At the r²SCAN level, GaAuLa₂ (space group P4/mmm) shows a cell volume of 107.4 Å³ and a number of formula units Z of 1.
According to r²SCAN+rVV10, FeFrS₂ (space group C2/c) has a cell volume of 479.0 Å³ and a number of formula units Z of 4.
At the GGA-PBEsol level, Ge₅Si₄C (space group R3m) shows a cell volume (hexagonal axes) of 580.1 Å³ and a number of formula units Z of 3.
At the r²SCAN+rVV10 level, Mg₃PN (space group R3̄c) shows a cell volume (hexagonal axes) of 427.5 Å³ and a number of formula units Z of 6.
At the SCAN level, cubic PbBaO₃ (space group Pm3̄m) shows a cell volume of 79.98 Å³, a number of atoms in the cell of 5 and a volume per atom of 16.00 Å³.
At the r²SCAN level, FeLaBaAsO₆ (space group Cm) shows a cell volume (20 atoms) of 246.1 Å³.
At the r²SCAN level, Ni₄O₅ (space group Cmcm) shows a cell volume (36 atoms) of 319.3 Å³.
According to r²SCAN+rVV10, HfPu₃K₄Te₈ (space group R3̄m) has a cell volume (hexagonal axes, Z = 3) of 1701 Å³.
According to GGA-PBE, S (space group Pmma) (remark: doubtful) has a cell volume of 91.37 Å³ and a number of atoms in the cell of 4.
According to GGA-PBE, FeNi (space group P4/mmm) has a cell volume (Z = 3) of 68.33 Å³.
At the r²SCAN level, Ru₇Ta₉ (space group Pm3̄m) shows a cell volume (Z = 1) of 255.2 Å³.
At the rev-vdW-DF2 level, VNb₂Ta₃N₃ (space group Cm) shows a cell volume of 233.0 Å³, a number of formula units Z of 2 and a volume per atom of 12.95 Å³.
According to HSE, monoclinic Lu2O3 (space group C2/m) has a cell volume (Z = 6) of 389.1 Å³.
At the r²SCAN level, SrPtIn2 (space group Cmcm) shows a cell volume (Z = 4) of 393.3 Å³.
At the PET-OMat-S (machine-learned potential) level, Nb₃TaP₄ (space group C2/m) shows a cell volume of 264.5 Å³, a number of atoms in the cell of 16 and a volume per atom of 16.53 Å³.
At the r²SCAN+rVV10 level, AlZnNOF₆ (space group C2/m) shows a cell volume of 494.8 Å³, a number of formula units Z of 4 and a volume per atom of 12.37 Å³.
At the r²SCAN level, Fe₂Ta₃ (space group P4/mmm) shows a cell volume of 151.9 Å³, a number of formula units Z of 2 and a volume per atom of 15.19 Å³.
At the EAM (force field) level, AlCu₂Pt₂Ti₃ (space group Pmm2) shows a cell volume of 123.5 Å³ and a number of formula units Z of 1.
At the HSE level, BaSiCl6 (space group Fm-3m) shows a cell volume (Z = 4) of 1160 Å³ and a volume per atom of 36.26 Å³.
At the r²SCAN level, TlNaN (space group C2/m) shows a cell volume (Z = 4) of 251.9 Å³.
At the r²SCAN+rVV10 level, SnSiAs₂ (space group R3m) shows a cell volume (hexagonal axes, 12 atoms) of 310.2 Å³ and a volume per atom of 25.85 Å³.
According to GGA-PBEsol, W₂Se (space group C2/m) has a cell volume of 422.3 Å³, a number of formula units Z of 8 and a volume per atom of 17.60 Å³.
According to MS-PBEl, Sn₂AuIrMg₄ (space group P6̄m2) has a cell volume (8 atoms) of 160.3 Å³.
At the SCAN level, vacancy-ordered double perovskite Cs2PtCl6 (space group Fm-3m) shows a cell volume (36 atoms) of 1077 Å³.